r²SCAN gives Pt8 Ta1 Zr1 in Cmmm (using the ZrTaAu$_{8}$ cell parameters) an avg. NN distance r$_{NN}$ of 2.845 Å and an average of the 12 shortest interatomic distances from the Pt site of 2.950 Å.
r²SCAN predicts that Ac1 Ga3 Sr1 in Cmcm has a partial DOS of Sr 4d states at E$_{F}$ per eV and Sr atom of 0.51, a partial DOS of Ac 6d states at E$_{F}$ per eV and Ac atom of 0.85, a partial DOS of Ac 5f states at E$_{F}$ per eV and Ac atom of 0.076, a partial DOS of Ga 4s states at E$_{F}$ per eV and Ga atom of 0.010 and a partial DOS of Ga 4p states at E$_{F}$ per eV and Ga atom of 0.38.
r²SCAN predicts that Cu2InSnS4 in I-42m has a mean Bader effective charge Q$_{B}$ of Cu of 0.54 e, a mean Bader effective charge Q$_{B}$ of In of 1.28 e, a mean Bader effective charge Q$_{B}$ of Sn of 1.20 e and a mean Bader effective charge Q$_{B}$ of S of -0.89 e.
GGA-PBEsol predicts that Cu2 V3 in I4/mmm (remark: without LO-TO splitting) has a highest Γ-point phonon frequency of 319 cm-1.